DFT results

Task: estimate the PBE0 result for the Zr$_\text{Si}$–V$_\text{Si}$ pair in alpha-quartz silica (remark: Zr_Si–v_Si(-2) can rearrange into a lower defect; Zr_Si–v_Si(-2) may not be converged; Zr_Si–v_Si can rearrange into a lower defect).
Answer: trap level E$_{t}$ − E$_{v}$ (−1/−2) 6.32 eV

Task: estimate the DD-RSH-CAM result for a Na$_\text{Si}$ center in β-silicon nitride.
Answer: trap level E$_{t}$ − E$_{v}$ (0/−1) 1.81 eV, trap depth E$_{c}$ − E$_{t}$ (0/−1) 5.10 eV, trap level E$_{t}$ − E$_{v}$ (−1/−2) 2.57 eV, trap depth E$_{c}$ − E$_{t}$ (−1/−2) 4.35 eV, trap level E$_{t}$ − E$_{v}$ (−2/−3) 3.07 eV and trap depth E$_{c}$ − E$_{t}$ (−2/−3) 3.84 eV